DFT results

With DFT-r2SCAN, we obtain for tetragonal GaSn<sub>2</sub>Bi [I-42d] a density of 6.32 g/cm³, an energy above competing phases of 49 meV/atom, a cohesive energy of 2.85 eV/atom and a states at Fermi level of 0.09 per eV per atom.